Calculated properties

| Compound | Space group | Case | Functional | Remark | Result |
|---|---|---|---|---|---|
| Hf1 N6 Nb2 Ru3 | P312 | - | DFT-PBEsol | - | formation energy -0.51 eV per atom |
| Mg(0001)/WS₂(0001) interface | - | - | r2SCAN+rVV10 with HSE06 band edges | this method failed a lab check: a barrier's change between two metals on one substrate | electron barrier 0.510 eV; hole barrier 0.994 eV |
| Ho2Au2Sn | P42/mnm | - | DFT-r2SCAN | metallic, and in good metals electrons carry most of the heat | bulk over shear modulus 2.29; longitudinal sound speed 3.41 km/s; transverse sound speed 1.79 km/s; mean sound speed 2.00 km/s; Debye temperature 210 K; minimum lattice thermal conductivity 0.48 W/(m K) |
| Ba1 La1 S2 | P6₃/mmc | - | r2SCAN+rVV10 | - | shear modulus 34.9 GPa; Young's modulus 88.3 GPa; Poisson ratio 0.27; density 4.99 g/cm³; hydrostatic bulk modulus 62.9 GPa; universal anisotropy index 0.32 |
| MnGa2Br4Cl4 | C2/m | - | r2SCAN+U+rVV10 | - | largest spin moment within a sphere 4.50 μB |
| Ba1 Ge1 O3 | P6₃/mmc | - | DFT-r2SCAN | - | formation energy -2.39 eV per atom |
| Cu5 Ga1 P1 | P4/mmm | - | DFT-r2SCAN | - | shear modulus 54 GPa; Young's modulus 143 GPa |
| La3ZnGaSe7 | P63 | Mg on La's site | r2SCAN+rVV10 with HSE06 band edges | further charges may be stable | zero phonon line (electron capture at charge 0) 2.01 eV; relaxation energy (electron capture at charge 0) 0.32 eV; mean phonon energy (electron capture at charge 0) 21 meV; lower bound on the Huang Rhys factor (electron capture at charge 0) 15.5; classical barrier to nonradiative capture (electron capture at charge 0) 2.18 eV; emission peak if radiative (electron capture at charge 0) 1.68 eV |
| Mo3 Ta1 W8 | C2/m | - | DFT-r2SCAN | - | elastic constant (C46) 0.0 GPa |
| A15 Mo₃Ga(211) surface | - | terminated by Mo over MoGa | DFT-r2SCAN | - | surface energy 2.89 J/m² |
| Ba1 F7 Fe1 Ni1 | Cc | - | DFT-HSE06 | - | sizes of the largest moments within atomic spheres (Fe) 4.06 μB; sizes of the largest moments within atomic spheres (Ni) 1.74 μB; sizes of the largest moments within atomic spheres (F) 0.12 μB |
| C₁₃H₁₆N₂O₂ | Cc | - | r2SCAN+rVV10 | - | electrons per atom (filled shells, C 2p) 2.8; band centre from the valence band top (filled shells, C 2p) -4.73 eV; electrons per atom (filled shells, H 1s) 0.7; band centre from the valence band top (filled shells, H 1s) -5.35 eV; electrons per atom (filled shells, O 2p) 4.7; band centre from the valence band top (filled shells, O 2p) -3.90 eV |
| Ga3AlP3Sb | R3m | - | DFT-PBEsol | - | bulk modulus 72 GPa |
| Hf3Ni2Cu3 | P-62m | - | DFT-r2SCAN | - | states at Fermi level with spin-orbit coupling 0.54 per eV per atom; cohesive energy with spin-orbit coupling 5.14 eV/atom |
| Mg1 O6 Pd3 | Cmmm | - | DFT-PBEsol | - | lowest optical phonon at the zone centre (negative if imaginary) 154.5 cm⁻¹; mean lattice thermal conductivity at 300 K 29.32 W/(m K); mean lattice thermal conductivity at 300 K with a single isotope of each element 30.80 W/(m K) |
| microcline (KAlSi₃O₈) | - | (001) facet | DFT-r2SCAN | - | surface energy 1.23 J/m² |